Calculations on ErHg3 in P63/mmc with r2SCAN meta-GGA yield a resistivity–mean free path product along the worst axis of 14.6 ×10⁻¹⁶ Ω m².

With r2SCAN meta-GGA, we obtain for Mg6PdBi2 in P-62m, hexagonal a resistivity–mean free path product along the worst axis of 22.8 ×10⁻¹⁶ Ω m².

Calculations on MnFeAl2 in I4/mmm, tetragonal with r2SCAN meta-GGA yield a resistivity–mean free path product along the worst axis of 17.4 ×10⁻¹⁶ Ω m².

Calculations on Nb4V2Si5 in Ibam, orthorhombic with r2SCAN meta-GGA yield a resistivity–mean free path product along the worst axis of 29.4 ×10⁻¹⁶ Ω m².

Calculations on Dy3NiSi2 in Pnma, orthorhombic with r2SCAN meta-GGA yield a resistivity–mean free path product along the worst axis of 73.9 ×10⁻¹⁶ Ω m² and a charge-current spin polarization P_j of 7 %.

With r2SCAN+rVV10, we obtain for Pt2Te3 in R-3c, rhombohedral a resistivity–mean free path product along the worst axis of 21.9 ×10⁻¹⁶ Ω m².

Calculations on Hf4NiCu in P4/mmm, tetragonal with r2SCAN meta-GGA yield a resistivity–mean free path product along the worst axis of 30.4 ×10⁻¹⁶ Ω m².

Calculations on InHfTe2 in P-3m1, trigonal with r2SCAN+rVV10 yield a resistivity–mean free path product along the worst axis of 32.9 ×10⁻¹⁶ Ω m².

Calculations on Ti3Ni2Cu3 in P-62m, hexagonal with r2SCAN meta-GGA yield a resistivity–mean free path product along the worst axis of 32.8 ×10⁻¹⁶ Ω m².

With r2SCAN meta-GGA, we obtain for Hf5VFe4 in P4/mmm, tetragonal a resistivity–mean free path product along the worst axis of 75.6 ×10⁻¹⁶ Ω m² and a charge-current spin polarization P_j of 5 %.

With r2SCAN meta-GGA, we obtain for CuAu8In2 in C2/m, monoclinic a resistivity–mean free path product along the worst axis of 13.8 ×10⁻¹⁶ Ω m².

Calculations on La6Ag2N in P2_1/c, monoclinic with r2SCAN meta-GGA yield a resistivity–mean free path product along the worst axis of 42.0 ×10⁻¹⁶ Ω m² and a charge-current spin polarization P_j of 5 %.

Calculations on Y2Ni2Rh5Zn in P4/mbm, tetragonal with r2SCAN meta-GGA yield a resistivity–mean free path product along the worst axis of 22.1 ×10⁻¹⁶ Ω m².

Calculations on VRu3Si in Cmcm with r2SCAN meta-GGA yield a resistivity–mean free path product along the worst axis of 55.3 ×10⁻¹⁶ Ω m².

With r2SCAN meta-GGA, we obtain for Ca2Pt7GaP3 in I-4m2 a resistivity–mean free path product along the worst axis of 221 ×10⁻¹⁶ Ω m².

Calculations on ZrCuGe in Pnma, orthorhombic with r2SCAN meta-GGA yield a resistivity–mean free path product along the worst axis of 25.6 ×10⁻¹⁶ Ω m².

Calculations on Nb2VRu9 in P4/mmm, tetragonal with r2SCAN meta-GGA yield a resistivity–mean free path product along the worst axis of 7.46 ×10⁻¹⁶ Ω m².

Calculations on Y2Pt6ZnB in R-3m, rhombohedral with r2SCAN meta-GGA yield a resistivity–mean free path product along the worst axis of 22.4 ×10⁻¹⁶ Ω m².

With r2SCAN meta-GGA, we obtain for SrMgIn6 in Amm2, orthorhombic a resistivity–mean free path product along the worst axis of 18.2 ×10⁻¹⁶ Ω m².

With r2SCAN meta-GGA, we obtain for LaOs2Al2B in P4/mmm, tetragonal a resistivity–mean free path product along the worst axis of 27.2 ×10⁻¹⁶ Ω m².

With r2SCAN+rVV10, we obtain for Y4CBiSb in Cmcm, orthorhombic a resistivity–mean free path product along the worst axis of 26.3 ×10⁻¹⁶ Ω m² and a charge-current spin polarization P_j of 21 %.

Calculations on W8Mo2Fe in C2/m, monoclinic with r2SCAN meta-GGA yield a resistivity–mean free path product along the worst axis of 23.0 ×10⁻¹⁶ Ω m².

With r2SCAN meta-GGA, we obtain for Sc6TeSe5 in C2/m, monoclinic a resistivity–mean free path product along the worst axis of 28.0 ×10⁻¹⁶ Ω m².

Calculations on ScAgGa2 in Cmcm with r2SCAN meta-GGA yield a resistivity–mean free path product along the worst axis of 18.7 ×10⁻¹⁶ Ω m².

Calculations on Sc4Ru2PdSn in R-3m, rhombohedral with r2SCAN meta-GGA yield a resistivity–mean free path product along the worst axis of 16.8 ×10⁻¹⁶ Ω m².

Calculations on nickel monoaluminide in R-3, rhombohedral with r2SCAN meta-GGA yield a resistivity–mean free path product along the worst axis of 35.3 ×10⁻¹⁶ Ω m².

With r2SCAN+rVV10, we obtain for Yb3SbIBr2 in P4/mmm, tetragonal a resistivity–mean free path product along the worst axis of 980 ×10⁻¹⁶ Ω m².

With r2SCAN meta-GGA, we obtain for Hf4FeBi2 in I4/mcm, tetragonal a resistivity–mean free path product along the worst axis of 52.6 ×10⁻¹⁶ Ω m² and a charge-current spin polarization P_j of 19 %.

Calculations on C36 ZrFe2 in P63/mmc with r2SCAN meta-GGA yield a resistivity–mean free path product along the worst axis of 19.5 ×10⁻¹⁶ Ω m² and a charge-current spin polarization P_j of 27 %.

With r2SCAN meta-GGA, we obtain for Sc3Ru2RhSn3 in P-62m a resistivity–mean free path product along the worst axis of 22.2 ×10⁻¹⁶ Ω m².

Calculations on Y2NiGa3 in Cm, monoclinic with r2SCAN meta-GGA yield a resistivity–mean free path product along the worst axis of 32.4 ×10⁻¹⁶ Ω m².

Calculations on LaNiCuGa5 in Imm2 with r2SCAN meta-GGA yield a resistivity–mean free path product along the worst axis of 18.3 ×10⁻¹⁶ Ω m².